Simulation summary

CaPd5AlGa (Cmcm) by DFT (r2SCAN) => volume of the unit cell (32 atoms) 506.7 Å³, volume per atom 15.83 Å³
MgBe8C3N2 (I-4m2) by r2SCAN+rVV10 => cell volume 206.9 Å³, number of formula units Z 2, volume per atom 7.390 Å³
Zr2TiS3H3Br3 (Cm) by rev-vdW-DF2 => unit-cell volume (Z = 2) 414.3 Å³
HfCoGa5 (P4/mmm) by DFT (PBE) => unit cell volume (7 atoms) 113.6 Å³
LaCeBr4 (P2/m) by r2SCAN+rVV10 => unit cell volume 197.8 Å³, number of formula units Z 1
PbAl2SnO6 (P-3m1) by PBE+D3(BJ) => unit cell volume (10 atoms) 122.6 Å³
Cd2Hg2Te3S (P1) by DFT (r2SCAN) => unit cell volume 262.1 Å³, number of atoms in the cell 8
Ca3Co2O7 (Cmc21) by r2SCANh => volume of the conventional unit cell 513.6 Å³, number of atoms in the cell 48